When Ag2 O4 Se1 [Fddd, orthorhombic] is calculated with DFT-r2SCAN, the average second-order on-site IFC of Ag atoms is 52 N/m, the average second-order on-site IFC of Se atoms is 856 N/m and the average second-order on-site IFC of O atoms is 228 N/m.
When Li1 O2 Sc1 [I4_1/amd, tetragonal] is calculated with DFT-r2SCAN, the average second-order on-site IFC of Li atoms is 51 N/m, the average second-order on-site IFC of Sc atoms is 288 N/m and the average second-order on-site IFC of O atoms is 180 N/m.
When Cu2 Lu1 O4 [C2/c, monoclinic] is calculated with DFT-r2SCAN, the average second-order on-site IFC of Lu atoms is 199 N/m, the average second-order on-site IFC of Cu atoms is 322 N/m and the average second-order on-site IFC of O atoms is 209 N/m.
We ran DFT-r2SCAN on bct Fe3B and found that its average second-order on-site IFC of Fe atoms is 186 N/m and its average second-order on-site IFC of B atoms is 145 N/m.
When Cl4 Ga1 K1 [Pnna, orthorhombic] is calculated with r2SCAN+rVV10, the average second-order on-site IFC of K atoms is 30 N/m, the average second-order on-site IFC of Ga atoms is 242 N/m and the average second-order on-site IFC of Cl atoms is 86 N/m.
We ran r2SCAN+U on Co1 H1 O5 P1 Zn1 [P-1, triclinic] and found that its average second-order on-site IFC of Zn atoms is 191 N/m, its average second-order on-site IFC of Co atoms is 190 N/m, its average second-order on-site IFC of H atoms is 270 N/m, its average second-order on-site IFC of P atoms is 997 N/m and its average second-order on-site IFC of O atoms is 356 N/m.
We ran DFT-r2SCAN on Cr1 La2 O6 [C2/c, monoclinic] and found that its average second-order on-site IFC of La atoms is 175 N/m, its average second-order on-site IFC of Cr atoms is 1004 N/m and its average second-order on-site IFC of O atoms is 214 N/m.
We ran r2SCAN+U+rVV10 on Cl3 Cs1 Ni1 [P6_3/mmc, hexagonal] and found that its average second-order on-site IFC of Cs atoms is 28 N/m, its average second-order on-site IFC of Ni atoms is 118 N/m and its average second-order on-site IFC of Cl atoms is 70 N/m.
We ran DFT-r2SCAN on Al1 Ca1 H1 O5 Si1 [P2_12_12_1, orthorhombic] and found that its average second-order on-site IFC of Ca atoms is 155 N/m, its average second-order on-site IFC of Al atoms is 331 N/m, its average second-order on-site IFC of H atoms is 191 N/m, its average second-order on-site IFC of Si atoms is 704 N/m and its average second-order on-site IFC of O atoms is 321 N/m.
When Cs2H6TeO6Cl2 [P21/c] is calculated with DFT-r2SCAN, the average second-order on-site IFC of Cs atoms is 29 N/m, the average second-order on-site IFC of H atoms is 245 N/m, the average second-order on-site IFC of Te atoms is 823 N/m, the average second-order on-site IFC of Cl atoms is 39 N/m and the average second-order on-site IFC of O atoms is 396 N/m.
We ran DFT-r2SCAN on Mg1 O3 Sn2 [Pnma, orthorhombic] and found that its average second-order on-site IFC of Mg atoms is 171 N/m, its average second-order on-site IFC of Sn atoms is 179 N/m and its average second-order on-site IFC of O atoms is 161 N/m.
When Ba2Se3 [C2/m] is calculated with r2SCAN+rVV10, the average second-order on-site IFC of Ba atoms is 65 N/m and the average second-order on-site IFC of Se atoms is 64 N/m.
When Cs1 F4 Ti1 [P4/nmm, tetragonal] is calculated with r2SCAN+U, the average second-order on-site IFC of Cs atoms is 34 N/m, the average second-order on-site IFC of Ti atoms is 356 N/m and the average second-order on-site IFC of F atoms is 107 N/m.
We ran DFT-r2SCAN on CaGeF6 [R-3] and found that its average second-order on-site IFC of Ca atoms is 147 N/m, its average second-order on-site IFC of Ge atoms is 615 N/m and its average second-order on-site IFC of F atoms is 156 N/m.
We ran DFT-r2SCAN on O6 Sn1 Sr4 [R-3c, rhombohedral] and found that its average second-order on-site IFC of Sr atoms is 124 N/m, its average second-order on-site IFC of Sn atoms is 418 N/m and its average second-order on-site IFC of O atoms is 135 N/m.
We ran DFT-r2SCAN on O4 Pd1 V1 [I4_1md, tetragonal] and found that its average second-order on-site IFC of Pd atoms is 536 N/m, its average second-order on-site IFC of V atoms is 260 N/m and its average second-order on-site IFC of O atoms is 222 N/m.
We ran DFT-r2SCAN on RbCON4H [P-1] and found that its average second-order on-site IFC of Rb atoms is 33 N/m, its average second-order on-site IFC of C atoms is 863 N/m, its average second-order on-site IFC of O atoms is 395 N/m, its average second-order on-site IFC of N atoms is 636 N/m and its average second-order on-site IFC of H atoms is 210 N/m.
When B2 Ca1 Li4 O6 [Pnnm, orthorhombic] is calculated with DFT-r2SCAN, the average second-order on-site IFC of Li atoms is 79 N/m, the average second-order on-site IFC of Ca atoms is 152 N/m, the average second-order on-site IFC of B atoms is 624 N/m and the average second-order on-site IFC of O atoms is 307 N/m.
When Cs2PdAs2 [Cmcm] is calculated with r2SCAN+rVV10, the average second-order on-site IFC of Cs atoms is 28 N/m, the average second-order on-site IFC of Pd atoms is 120 N/m and the average second-order on-site IFC of As atoms is 117 N/m.
We ran DFT-r2SCAN on Ba2 Cu1 F6 [Cmce, orthorhombic] and found that its average second-order on-site IFC of Ba atoms is 104 N/m, its average second-order on-site IFC of Cu atoms is 264 N/m and its average second-order on-site IFC of F atoms is 82 N/m.
When Cs1 La1 S2 [R-3m, rhombohedral] is calculated with r2SCAN+rVV10, the average second-order on-site IFC of Cs atoms is 32 N/m, the average second-order on-site IFC of La atoms is 123 N/m and the average second-order on-site IFC of S atoms is 74 N/m.
When Mo1 W3 [P4/mmm, tetragonal] is calculated with DFT-r2SCAN, the average second-order on-site IFC of W atoms is 285 N/m and the average second-order on-site IFC of Mo atoms is 278 N/m.
When Ba5 F1 Sb3 [I4/mcm, tetragonal] is calculated with r2SCAN+rVV10, the average second-order on-site IFC of Ba atoms is 55 N/m, the average second-order on-site IFC of Sb atoms is 57 N/m and the average second-order on-site IFC of F atoms is 55 N/m.
When Ca2BiScO6 [P21/c] is calculated with DFT-r2SCAN, the average second-order on-site IFC of Ca atoms is 120 N/m, the average second-order on-site IFC of Bi atoms is 497 N/m, the average second-order on-site IFC of Sc atoms is 238 N/m and the average second-order on-site IFC of O atoms is 166 N/m.